Computed values

Q: What does r2SCAN meta-GGA give for Ta2NbPt3 in Pmma?
A: The EFG tensor eigenvalue Vzz for Ta is -3.96 ×10²¹ V/m², the Ta quadrupolar coupling magnitude is 304 MHz, the highest NQR transition frequency for Ta is 60.9 MHz and the EFG tensor eigenvalue Vzz for Nb is -2.98 ×10²¹ V/m².

Q: What does DFT-LDA give for corundum-type Ti2O3 in R-3c?
A: The Ti spin moment is 0.00 μ_B.

Task: estimate the r2SCAN on a learned potential's paths result for O migration by the vacancy mechanism in BaY2O4 in Pnma (charge: -2, path: the easiest).
Answer: diffusion energy barrier 0.53 eV

Q: What does r2SCAN with HSE06 band edges give for a B(Si) center in 4H-silicon carbide (Wyckoff position 2b at (1/3, 2/3, 0.25), growth conditions that minimize the defect formation energy)?
A: The midgap formation energy is 1.36 eV.